InAlPSb (space group Pmm2) / r2SCAN meta-GGA / mass density: 4.504 g/cm3 / mean distance to the closest neighbouring atom: 2.568 Å / a: 4.234 Å / lattice parameter b: 4.266 Å / unit-cell parameter c: 12.02 Å / average distance from the Al site to its 4 nearest neighbors: 2.498 Å
Y3FeIn3Ge2 (space group P-62m) / r2SCAN meta-GGA / mass density: 6.83 g/cm3
HgZn3Te4 (space group I-42m) / r2SCAN meta-GGA / mass density: 6.25 g/cm3 / formation energy with respect to competing phases: 6 meV per atom / cohesive energy per atom: 2.21 eV atom⁻¹
Y4B3 (space group P2_1/c) / r2SCAN meta-GGA / mass density: 4.44 g/cm3 / formation energy with respect to competing phases: 28 meV per atom / cohesive energy per atom: 5.38 eV atom⁻¹ / N(E_F): 0.64 per eV per atom
a-Ta0.53Nb0.47O2.5 / r²SCAN+rVV10 (remark: a learned potential made the glass) / ρ: 5.555 g/cm3 / Young's modulus: 68.892 GPa / mean coordination of the cations: 5.542 / average bond length: 1.952 Å / ΔE_form: -2.920 eV atom⁻¹
MnRu3Ge4 (space group R3) / DFT (PBEsol) / mass density: 9.724 g/cm3 / mean distance to the closest neighbouring atom: 2.442 Å / a: 6.775 Å / unit-cell parameter c: 8.360 Å / average distance from the Mn site to its 13 nearest neighbors: 2.737 Å
Ge3Se2S (space group P3m1) / r²SCAN+rVV10 / mass density: 5.11 g/cm3 / formation energy with respect to competing phases: 73 meV per atom / cohesive energy per atom: 3.63 eV atom⁻¹
Nb2V10Au3Hg (space group Pmmm) / DFT (PBEsol) / mass density: 10.50 g/cm3 / formation energy with respect to competing phases: 100 meV per atom / N(E_F): 1.77 per eV per atom
Ta5ZrCN2 (space group P3m1) / r2SCAN meta-GGA / mass density: 13.74 g/cm3 / mean distance to the closest neighbouring atom: 2.191 Å / a: 3.121 Å / unit-cell parameter c: 14.85 Å / average distance from the Zr site to its 3 nearest neighbors: 2.269 Å
a-ZrHfOx (Zr:Hf = 89:11) / r²SCAN+rVV10 (remark: a learned potential made the glass) / ρ: 5.93 g/cm3
amorphous Si19Ge10Se54Te17 / r²SCAN+rVV10 (remark: a learned potential made the glass) / ρ: 3.913 g/cm3 / Young's modulus: 13.017 GPa / mean coordination number ⟨r⟩: 2.577 / average bond length: 2.383 Å / ΔE_form: -0.257 eV atom⁻¹
silver indium sulfide (space group P4_12_12) / r2SCAN meta-GGA / mass density: 4.61 g/cm3 / formation energy with respect to competing phases: 45 meV per atom / cohesive energy per atom: 3.33 eV atom⁻¹ [lab value: AgInS2 (chalcopyrite, I-42d): density 5 g/cm³ (low-temperature form)]
wurtzite-derived Mg2PN3 / r2SCAN meta-GGA / mass density: 3.12 g/cm3 / formation energy with respect to competing phases: -244 meV per atom / cohesive energy per atom: 4.65 eV atom⁻¹
PdSb2O6 (space group P-31m) / r2SCAN meta-GGA / mass density: 6.69 g/cm3 / cohesive energy per atom: 4.13 eV atom⁻¹
Pb5Te4Se (space group I4/mmm) / r²SCAN+rVV10 / mass density: 8.13 g/cm3 / formation energy with respect to competing phases: 15 meV per atom / cohesive energy per atom: 3.33 eV atom⁻¹
LiZrPtIn (space group F-43m), +2% isotropic strain within the (001) plane / r2SCAN meta-GGA / mass density: 9.652 g/cm3 / mean distance to the closest neighbouring atom: 2.837 Å / shortest In nearest-neighbour distance: 2.837 Å / distance from indium to the furthest atom in its first coordination sphere: 2.837 Å / relative change in the (001) interplanar spacing: -2.066 %
La2NiGaSi2 (space group Pmm2) / r2SCAN meta-GGA / mass density: 5.89 g/cm3 / formation energy with respect to competing phases: 18 meV per atom / cohesive energy per atom: 4.93 eV atom⁻¹ / N(E_F): 0.52 per eV per atom
a-Sb0.05Te0.22S0.73 / r²SCAN+rVV10 (remark: a learned potential made the glass) / ρ: 3.34 g/cm3
Co2FeSi (space group Fm-3m), -3.6% uniaxial strain along [001] / r2SCAN meta-GGA / mass density: 7.727 g/cm3 / mean distance to the closest neighbouring atom: 2.416 Å / shortest Si nearest-neighbour distance: 2.416 Å / distance from silicon to the furthest atom in its first coordination sphere: 2.416 Å / mean transverse normal strain: 1.224 %
Sr2AgScO4 (space group P4/mmm) / r2SCAN meta-GGA / mass density: 4.84 g/cm3 / formation energy with respect to competing phases: 75 meV per atom / cohesive energy per atom: 5.42 eV atom⁻¹
amorphous Hf70Mg22Si8 oxynitride with 20% N / r²SCAN+rVV10 (remark: a learned potential made the glass) / ρ: 8.035 g/cm3 / Young's modulus: 141.602 GPa / mean coordination of the cations: 5.659 / average bond length: 2.077 Å / ΔE_form: -3.104 eV atom⁻¹
Zr6MnSe2 (space group P-62m) / r2SCAN meta-GGA / mass density: 7.11 g/cm3
Sr2GaNbO6 (space group Fm-3m) / r2SCAN meta-GGA / mass density: 5.861 g/cm3 / mean distance to the closest neighbouring atom: 2.135 Å / a: 7.893 Å / average distance from the Ga site to its 6 nearest neighbors: 1.971 Å
a-In0.64Zn0.21Ga0.09Sn0.06O1.43 / r²SCAN+rVV10 (remark: a learned potential made the glass) / ρ: 6.557 g/cm3 / Young's modulus: 114.776 GPa / mean coordination of the cations: 5.340 / average bond length: 2.111 Å / ΔE_form: -1.769 eV atom⁻¹